First-principles data

1. Zn5Ga2Al4 [C2/m, no. 12]: r2SCAN (remark: metallic, and in good metals electrons carry most of the heat) bulk over shear modulus 3.13, longitudinal sound speed 4.27 km/s, transverse sound speed 2.02 km/s, mean sound speed 2.27 km/s, Debye temperature 264 K, minimum lattice thermal conductivity 0.70 W/(m K)
2. ScNiP [Pnma]: r2SCAN (remark: metallic, and in good metals electrons carry most of the heat) bulk over shear modulus 1.62, longitudinal sound speed 7.31 km/s, transverse sound speed 4.25 km/s, mean sound speed 4.72 km/s, Debye temperature 585 K, minimum lattice thermal conductivity 1.5 W/(m K)
3. barytocalcite BaCa(CO3)2: r2SCAN bulk over shear modulus 2.13, longitudinal sound speed 5.28 km/s, transverse sound speed 2.84 km/s, mean sound speed 3.17 km/s, Debye temperature 397 K, minimum lattice thermal conductivity 1.1 W/(m K)
4. Sc5PtCu4 [P4/mmm]: r2SCAN (remark: metallic, and in good metals electrons carry most of the heat) bulk over shear modulus 2.30, longitudinal sound speed 5.02 km/s, transverse sound speed 2.63 km/s, mean sound speed 2.95 km/s, Debye temperature 340 K, minimum lattice thermal conductivity 0.86 W/(m K)
5. MgNi6Al3 [P2_1/m, no. 11]: r2SCAN (remark: metallic, and in good metals electrons carry most of the heat) bulk over shear modulus 2.46, longitudinal sound speed 6.20 km/s, transverse sound speed 3.18 km/s, mean sound speed 3.56 km/s, Debye temperature 466 K, minimum lattice thermal conductivity 1.3 W/(m K)
6. MgAg6Au [P4/mmm]: r2SCAN (remark: metallic, and in good metals electrons carry most of the heat) bulk over shear modulus 3.48, longitudinal sound speed 3.67 km/s, transverse sound speed 1.67 km/s, mean sound speed 1.88 km/s, Debye temperature 217 K, minimum lattice thermal conductivity 0.58 W/(m K)
7. BaWO3(SeO3) [P2_1/c, no. 14]: r2SCAN bulk over shear modulus 2.00, longitudinal sound speed 4.01 km/s, transverse sound speed 2.20 km/s, mean sound speed 2.45 km/s, Debye temperature 296 K, minimum lattice thermal conductivity 0.77 W/(m K)
8. La2MgZn4Si3 [P-4m2, no. 115]: r2SCAN (remark: metallic, and in good metals electrons carry most of the heat) bulk over shear modulus 1.55, longitudinal sound speed 5.19 km/s, transverse sound speed 3.05 km/s, mean sound speed 3.39 km/s, Debye temperature 376 K, minimum lattice thermal conductivity 0.88 W/(m K)